crystal; space group; case; method; Γ_4ph/Γ_total of heat-carrying phonons at room temperature (r2SCAN, BTE) [%]; phonon mean-free-path at a normalised accumulated thermal conductivity of 0.5 at room temperature (Peierls–Boltzmann equation, r²SCAN) [nm]
LiNbO3-type ZnTiO3; R3c; temperature: 300; r2SCAN; 11; 34.2
CuGa3P2S2; Pmn21; temperature: 300; r2SCAN; 8; 286.4
monoclinic CaLiCl3; C2/c, no. 15; temperature: 300; r2SCAN; 17; 18.1
tetragonal lanthanum oxytelluride (La2O2Te); I4/mmm, no. 139; temperature: 300; r2SCAN; 13; 25.3